Computed values

| formula | space group | theory | magnetization [T] | electron spin polarisation at εF [%] |
|---|---|---|---|---|
| HfVMn4 | #160 | r2SCAN | 0.51 | 9 |